Calculated properties

r2SCAN+rVV10 gives orthorhombic KNa2P [#59] a volume of the conventional unit cell (Z = 2) of 218.4 Å³.
r²SCAN gives hexagonal SrPt3Al2 [#191] a volume of the conventional unit cell (Z = 1) of 109.4 Å³.
r2SCAN+SOC gives monoclinic La4SnAsTe2 [#10] a volume of the conventional unit cell of 269.9 Å³ and a number of atoms in the cell of 8.
r²SCAN gives monoclinic HfZr4O [#9] a volume of the conventional unit cell of 473.5 Å³, a number of atoms in the cell of 24 and a volume per atom of 19.73 Å³.